Calculated properties

r2SCAN+rVV10 gives BSF [#38] a B/G of 1.76, a longitudinal sound velocity v_L of 4.52 km/s, a shear wave velocity of 2.57 km/s, an average sound speed v_avg of 2.86 km/s, a characteristic Debye temperature Θ of 331 K and a glass limit of κ_lat of 0.82 W/(m K).
r2SCAN predicts that Sc2NiAs2 [P63mc] (remark: metallic, and in good metals electrons carry most of the heat) has a B/G of 1.73, a longitudinal sound velocity v_L of 5.90 km/s, a shear wave velocity of 3.37 km/s, an average sound speed v_avg of 3.74 km/s, a characteristic Debye temperature Θ of 429 K and a glass limit of κ_lat of 1.0 W/(m K).
r2SCAN+rVV10 predicts that CsMnAs [#129] has a B/G of 1.28, a longitudinal sound velocity v_L of 3.13 km/s, a shear wave velocity of 1.94 km/s, an average sound speed v_avg of 2.14 km/s, a characteristic Debye temperature Θ of 209 K and a glass limit of κ_lat of 0.42 W/(m K).
r2SCAN gives Mg₄Ir₂B₃ [#12] (remark: metallic, and in good metals electrons carry most of the heat) a B/G of 2.42, a longitudinal sound velocity v_L of 5.57 km/s, a shear wave velocity of 2.87 km/s, an average sound speed v_avg of 3.22 km/s, a characteristic Debye temperature Θ of 395 K and a glass limit of κ_lat of 1.1 W/(m K).